monoclinic rubidium uranium bromide (RbUBr₅) [#15] was studied in r²SCAN+U, where its absolute local spin moment on U including SOC equals 1.82 Bohr magnetons. Within r2SCAN, orthorhombic copper tin vanadium sulfide (CuSnVS₄) [#74] is found to have an absolute local spin moment on V including SOC of 1.73 Bohr magnetons. NaBa3RuIrO9 [P63mc] was studied in r2SCAN, where its absolute local spin moment on Ru including SOC equals 1.31 Bohr magnetons, its absolute local spin moment on Ir including SOC equals 0.96 Bohr magnetons and its spin contribution to the total magnetic moment with SOC equals 0.12 μB per formula unit. orthorhombic gadolinium osmium oxide (Gd₃OsO₇) [#38] was studied in r2SCAN, where its absolute local spin moment on Gd including SOC equals 6.82 Bohr magnetons, its absolute local spin moment on Os including SOC equals 1.25 Bohr magnetons and its spin contribution to the total magnetic moment with SOC equals 6.97 μB per formula unit. Within r2SCAN, hexagonal Mn-Au-Zn compound MnAuZn₄ [#191] is found to have an absolute local spin moment on Mn including SOC of 3.88 Bohr magnetons. monoclinic Mn-Pd-Au compound Mn₂Pd₃Au₄ [#12] was studied in r2SCAN, where its absolute local spin moment on Mn including SOC equals 4.25 Bohr magnetons. orthorhombic lithium neptunium oxide (Li₂NpO₄) [#62] was studied in r²SCAN+U, where its absolute local spin moment on Np including SOC equals 0.87 Bohr magnetons. cubic Nb-Mn-Ir compound NbMn₄Ir [#216] was studied in r2SCAN, where its absolute local spin moment on Mn including SOC equals 2.94 Bohr magnetons and its absolute local spin moment on Ir including SOC equals 0.21 Bohr magnetons. Within r²SCAN+U+rVV10, trigonal mercury titanium vanadium iodide (HgTiVI₆) [#149] is found to have an absolute local spin moment on Ti including SOC of 0.19 Bohr magnetons, an absolute local spin moment on V including SOC of 2.64 Bohr magnetons and a spin contribution to the total magnetic moment with SOC of 3.01 μB per formula unit. Within r²SCAN+U, tetragonal sodium bismuth copper fluoride (NaBiCu₂F₈) [#97] is found to have an absolute local spin moment on Cu including SOC of 0.79 Bohr magnetons. Within r²SCAN+U, tetragonal FeCdTeO₆ [#102] is found to have an absolute local spin moment on Fe including SOC of 3.91 Bohr magnetons. Within r2SCAN, V5CoPt4 [P4/mmm] is found to have an absolute local spin moment on Co including SOC of 1.39 Bohr magnetons. Within r2SCAN, tetragonal Fe-Ir compound Fe₇Ir [#123] is found to have an absolute local spin moment on Ir including SOC of 0.71 Bohr magnetons and a spin contribution to the total magnetic moment with SOC of 19.77 μB per formula unit. Sr4CrTaO8 [Cmmm] was studied in r²SCAN+U, where its absolute local spin moment on Cr including SOC equals 2.37 Bohr magnetons. Within r2SCAN, orthorhombic Mn-Fe-Pt compound MnFe₂Pt₅ [#65] is found to have an absolute local spin moment on Mn including SOC of 3.91 Bohr magnetons and an absolute local spin moment on Fe including SOC of 3.51 Bohr magnetons. monoclinic Mn-Au-In compound Mn₂Au₈In [#12] was studied in r2SCAN, where its absolute local spin moment on Mn including SOC equals 4.26 Bohr magnetons. trigonal rubidium lithium neptunium chloride (Rb₃Li₂NpCl₉) [#164] was studied in r²SCAN+U, where its absolute local spin moment on Np including SOC equals 2.72 Bohr magnetons and its spin contribution to the total magnetic moment with SOC equals 2.87 μB per formula unit. Within r2SCAN, tetragonal Cr-Ir-Zn compound Cr₂Ir₃Zn [#123] is found to have an absolute local spin moment on Cr including SOC of 2.42 Bohr magnetons. rhombohedral barium strontium plutonium oxide (Ba₃Sr₃PuO₈) [#166] was studied in r2SCAN, where its absolute local spin moment on Pu including SOC equals 3.38 Bohr magnetons and its spin contribution to the total magnetic moment with SOC equals 3.84 μB per formula unit. Within r2SCAN, monoclinic PuGeF₇ [#4] is found to have an absolute local spin moment on Pu including SOC of 4.23 Bohr magnetons and a spin contribution to the total magnetic moment with SOC of 4.85 μB per formula unit. Within r2SCAN, monoclinic K₃AmP₂O₈ [#11] is found to have an absolute local spin moment on Am including SOC of 5.27 Bohr magnetons and a spin contribution to the total magnetic moment with SOC of 5.83 μB per formula unit. rhombohedral Pd-Pt compound Pd₃Pt₅ [#166] was studied in r2SCAN, where its absolute local spin moment on Pd including SOC equals 0.00 Bohr magnetons, its absolute local spin moment on Pt including SOC equals 0.00 Bohr magnetons and its spin contribution to the total magnetic moment with SOC equals 0.00 μB per formula unit. Within r2SCAN, monoclinic sodium uranium sulfide (Na₃US₄) [#13] is found to have an absolute local spin moment on U including SOC of 1.08 Bohr magnetons. NaGdRe4O16·4H2O [P-4n2] was studied in r2SCAN, where its absolute local spin moment on Gd including SOC equals 6.87 Bohr magnetons and its spin contribution to the total magnetic moment with SOC equals 6.97 μB per formula unit.